DFT results

At the r²SCAN level, La4RbAs2Te3 [R3m] shows a magnetic moment of 0.00 μB per formula unit.
According to r²SCAN, Rh6Mg4CaSb6 [Im-3m] has a magnetic moment per formula unit of 0.00 μB.
According to r2SCAN+U, MoWZn2O6 [P21/c] has a magnetic moment of 4.0 μB per formula unit.
According to r²SCAN, CdMgAs4 [P21/c] has a net magnetic moment of 0.00 μB/formula unit.
At the r²SCAN level, Al6ZrSc5 [Immm] shows a magnetic moment of 0.00 μB/formula unit.
At the r2SCAN+rVV10 level, K2HBr5 [Fmmm] shows a magnetic moment per formula unit of 0.00 μB.
According to r2SCAN+rVV10, YCaSrKTe4 [P2/m] has a total magnetic moment of 0.00 μB per formula unit.
At the r²SCAN level, NiCaAs2 [Cmcm] shows a net moment of 0.00 μB/formula unit.